Computed values

In5N3Sb2 in R-3m / r²SCAN / DOS near EF (about ±0.2 eV): 0.284 states/eV per atom